TiRuGe in Ima2
functional: HSE06 + spin-orbit coupling
undoped conductivity over relaxation time (c, 300 K): 35 ×10¹⁸ per Ω m s
undoped conductivity over relaxation time (c, 600 K): 35 ×10¹⁸ per Ω m s
undoped conductivity over relaxation time (c, 900 K): 36 ×10¹⁸ per Ω m s

C9H11ClN2O in P-1
functional: r2SCAN+rVV10
elastic constant (C24): -1.9 GPa
elastic constant (C25): -0.3 GPa
elastic constant (C26): 0.0 GPa
elastic constant (C34): 0.9 GPa
elastic constant (C35): 0.8 GPa
elastic constant (C36): 0.2 GPa